Simulation summary

[r2SCAN] Ag3ZrF8 in Pm-3m: unit cell volume (12 atoms) = 161.6 Å³
[HSE06] Cs4TeSeS4 in Cm, no. 8: volume of the conventional unit cell = 747.9 Å³, number of atoms in the cell = 20
[r2SCAN+rVV10] Ag2Mn3Te4 in I-42m: cell volume = 515.2 Å³, number of atoms in the cell = 18
[PBEsol] Sc2Mn2CoNi3 in Fmmm, no. 69 (remark: doubtful: it relaxed to a cell whose proportions differ from the given one's by over 8%): cell volume V (32 atoms) = 419.3 Å³